DFT results

zirconium gallium phosphide (Zr2GaP) (space group R-3m, #166); HSE06 hybrid DFT; density of states N(E) averaged over approximately E_F ± 0.2 eV 0.226 states/eV per atom; average electron speed at the Fermi level 4.176 10⁵ m/s
Mg-La-Cu compound MgLaCu2 (space group P63/mmc, #194); HSE06 hybrid DFT; density of states N(E) averaged over approximately E_F ± 0.2 eV 0.597 states/eV per atom